## Ir2Zn3Ga (space group C2/c)
r2SCAN results
mean Bader atomic volume of iridium: 20.8 Å³
mean Bader atomic volume of zinc: 14.1 Å³
mean Bader atomic volume of gallium: 14.2 Å³

## NaTiO2 (space group C2/m)
r²SCAN+U results
mean Bader atomic volume of sodium: 7.7 Å³
mean Bader atomic volume of titanium: 8.4 Å³
mean Bader atomic volume of oxygen: 14.0 Å³

## Ba3Rh2Zn4 (space group C2/m)
r2SCAN results
mean Bader atomic volume of barium: 28.3 Å³
mean Bader atomic volume of rhodium: 29.7 Å³
mean Bader atomic volume of zinc: 23.3 Å³

## YCu3Zn2 (space group Cmmm)
r2SCAN results
mean Bader atomic volume of yttrium: 15.7 Å³
mean Bader atomic volume of copper: 15.0 Å³
mean Bader atomic volume of zinc: 15.5 Å³

## KSnS4 (space group P21/c)
r²SCAN+rVV10 results
mean Bader atomic volume of potassium: 22.2 Å³
mean Bader atomic volume of tin: 16.1 Å³
mean Bader atomic volume of sulfur: 29.7 Å³

## C12H10CoKN10 (space group C2/c)
r²SCAN+rVV10 results
mean Bader atomic volume of potassium: 21.1 Å³
mean Bader atomic volume of cobalt: 7.7 Å³
mean Bader atomic volume of carbon: 10.2 Å³
mean Bader atomic volume of nitrogen: 19.3 Å³
mean Bader atomic volume of hydrogen: 4.3 Å³

## Sr2Cu4AgAs3 (space group P-4m2)
r2SCAN results
mean Bader atomic volume of strontium: 18.0 Å³
mean Bader atomic volume of copper: 14.8 Å³
mean Bader atomic volume of silver: 20.1 Å³
mean Bader atomic volume of arsenic: 24.0 Å³

## Pb3Br5Cl (space group C2/m)
r²SCAN+rVV10 results
mean Bader atomic volume of lead: 25.4 Å³
mean Bader atomic volume of bromine: 41.4 Å³
mean Bader atomic volume of chlorine: 35.2 Å³

## Cu10Te4S13 (space group Cm)
r2SCAN results
mean Bader atomic volume of copper: 13.9 Å³
mean Bader atomic volume of tellurium: 25.8 Å³
mean Bader atomic volume of sulfur: 23.2 Å³

## Ra4VN4 (space group P-1)
r²SCAN+rVV10 results
mean Bader atomic volume of radium: 33.8 Å³
mean Bader atomic volume of vanadium: 8.1 Å³
mean Bader atomic volume of nitrogen: 18.6 Å³

## AgIn2Ga9 (space group P4/mmm)
r2SCAN results
mean Bader atomic volume of silver: 18.3 Å³
mean Bader atomic volume of indium: 24.1 Å³
mean Bader atomic volume of gallium: 18.9 Å³

## EuPS3 (space group P21/c)
r2SCAN results
mean Bader atomic volume of europium: 20.3 Å³
mean Bader atomic volume of phosphorus: 10.8 Å³
mean Bader atomic volume of sulfur: 28.6 Å³

## iridium disulfide (space group C2/m)
r2SCAN results
mean Bader atomic volume of iridium: 15.6 Å³
mean Bader atomic volume of sulfur: 17.2 Å³

## Sr3MgIn2 (space group Cmmm)
r2SCAN results
mean Bader atomic volume of strontium: 23.0 Å³
mean Bader atomic volume of magnesium: 39.1 Å³
mean Bader atomic volume of indium: 49.0 Å³

## BaNbSbO6 (space group P-31c)
r2SCAN results
mean Bader atomic volume of barium: 26.0 Å³
mean Bader atomic volume of niobium: 9.1 Å³
mean Bader atomic volume of antimony: 9.1 Å³
mean Bader atomic volume of oxygen: 16.3 Å³

## K2Pb2TeSe2 (space group C2/m)
r²SCAN+rVV10 results
mean Bader atomic volume of potassium: 22.8 Å³
mean Bader atomic volume of lead: 34.2 Å³
mean Bader atomic volume of tellurium: 56.2 Å³
mean Bader atomic volume of selenium: 39.8 Å³

## CsB7O10(OH)2 (space group C2/c)
r2SCAN results
mean Bader atomic volume of cesium: 36.3 Å³
mean Bader atomic volume of hydrogen: 2.0 Å³
mean Bader atomic volume of boron: 1.5 Å³
mean Bader atomic volume of oxygen: 17.0 Å³

## SrTi2Sb2O (space group P4/mmm)
r2SCAN results
mean Bader atomic volume of strontium: 20.8 Å³
mean Bader atomic volume of titanium: 10.7 Å³
mean Bader atomic volume of antimony: 39.0 Å³
mean Bader atomic volume of oxygen: 12.8 Å³

## VNi15Cu4 (space group P4/mmm)
r2SCAN results
mean Bader atomic volume of vanadium: 8.9 Å³
mean Bader atomic volume of nickel: 10.9 Å³
mean Bader atomic volume of copper: 10.5 Å³

## LaCo9Ga4 (space group I4/mcm)
r2SCAN results
mean Bader atomic volume of lanthanum: 20.6 Å³
mean Bader atomic volume of cobalt: 12.6 Å³
mean Bader atomic volume of gallium: 13.8 Å³

## C14H14Cl2N2O4Pt (space group C2/c)
r²SCAN+rVV10 results
mean Bader atomic volume of nitrogen: 11.4 Å³
mean Bader atomic volume of hydrogen: 5.8 Å³
mean Bader atomic volume of platinum: 22.2 Å³
mean Bader atomic volume of carbon: 9.4 Å³
mean Bader atomic volume of oxygen: 15.7 Å³
mean Bader atomic volume of chlorine: 32.4 Å³

## ScMgPdPt (space group F-43m)
r2SCAN results
mean Bader atomic volume of scandium: 10.1 Å³
mean Bader atomic volume of magnesium: 5.5 Å³
mean Bader atomic volume of palladium: 23.0 Å³
mean Bader atomic volume of platinum: 28.2 Å³

## perovskite-type HoRh3B
r2SCAN results
mean Bader atomic volume of holmium: 14.0 Å³
mean Bader atomic volume of rhodium: 17.2 Å³
mean Bader atomic volume of boron: 6.4 Å³

## HoIr2Si2 (space group I4/mmm)
r2SCAN results
mean Bader atomic volume of holmium: 15.0 Å³
mean Bader atomic volume of iridium: 21.3 Å³
mean Bader atomic volume of silicon: 11.7 Å³